Calculated properties

G0W0@HSE06 with spin-orbit coupling gives InSb (indium antimonide) in R3̄m a signed inversion gap at the G0W0 level (negative when bands are inverted) of 0.10 eV, a classification margin from one-shot GW of 0.10 eV and a lasting inversion energy from one-shot GW of 0.10 eV.